Computed values

Crystal  Symmetry  Case  Functional  HSE06-BTE average phonon linewidth normalized by frequency at 300 K [%]  Coherence (tunnelling) conductivity normalised to total κ_L at 300 K (HSE06 + BTE) [%]
TiV2O6  Cm  temperature: 300  Boltzmann equation in the hybrid HSE06  2.80  6.00